PET-OMat-S (machine-learned potential) gives cubic perovskite rubidium copper trifluoride a unit cell volume of 70.90 Å³ and a number of atoms in the cell of 5.
r²SCAN predicts that MnP-type chromium(III) phosphide has a unit cell volume of 95.85 Å³, a number of formula units Z of 4 and a volume per atom of 11.98 Å³.
HISS predicts that Y₂CuGa [Fm-3m] has a unit cell volume of 356.0 Å³, a number of formula units Z of 4 and a volume per atom of 22.25 Å³.
EAM (force field) predicts that L12 PdAu₃ has a unit cell volume (4 atoms) of 65.57 Å³.
BEEF-vdW gives TiNi₆In [P4/mmm] a unit cell volume (Z = 1) of 100.7 Å³.
vdW-DF3-opt2 predicts that Na₂BaP₂ [I4/mmm] has a unit cell volume of 245.9 Å³ and a number of formula units Z of 2.
r²SCAN gives NaMnAlAs₂ [P-4m2] a unit cell volume (Z = 1) of 121.8 Å³.
GGA-PBEsol predicts that Na₂CdSiSeS₃ [Cm] has a unit cell volume (16 atoms) of 337.2 Å³.
GGA-PBEsol predicts that HfVO₄ [Cm] has a unit cell volume (24 atoms) of 310.7 Å³.
r²SCAN gives In₅Ga₂P₃As₄ [R3m] a unit cell volume (hexagonal axes, 42 atoms) of 1080 Å³ and a volume per atom of 25.70 Å³.
r²SCAN gives Li₂CdSiSe₄ [I-4] a unit cell volume of 389.0 Å³ and a number of formula units Z of 2.
GGA-PBE predicts that CoNi₂Ge₆ [P-3m1] has a unit cell volume (9 atoms) of 140.8 Å³.